Simulation summary

C$_{15}$H$_{19}$AuClN$_3$O in P2$_1$ by r2SCAN+rVV10 => unsigned quadrupole coupling constant (QCC) of Cl 29.5 MHz, highest ν$_{NQR}$(Cl) 14.7 MHz